Computed values

Rb4GeS4 (P4_2/nmc) by r2SCAN+rVV10 shifted to the HSE06 gap => n(E ⊥ c) at 589 nm 1.95, refractive index along the c axis at 589 nm 1.93